First-principles data

Ag2CdGeSe2Te2 (space group C2, no. 5), -1% uniaxial strain along [010] / r2SCAN (remark: without LO-TO splitting) / maximum zone-center phonon frequency (no LO-TO splitting) 254 cm⁻¹
Ca2AuGa (space group Fm-3m, no. 225) / r2SCAN (remark: without LO-TO splitting) / maximum zone-center phonon frequency (no LO-TO splitting) 201 cm⁻¹